Calculated properties

Tl₃B₃S₁₀ in P-1, No. 2 | r2SCAN | computed lowest direct bandgap including spin-orbit interaction: 2.11 eV